a learned potential, at 300 K with vibrations, on a structure that the potential relaxed and DFT didn't run on LaAl2Si2 (P-3m1, No. 164) finished: mean atomic volume at T = 300 K from a machine-learned force field with lattice vibrations = 21.65 Å^3/atom
r2SCAN+rVV10 run on C13H19ClGeN2 (P-1, No. 2) finished: formation enthalpy = -0.12 eV/atom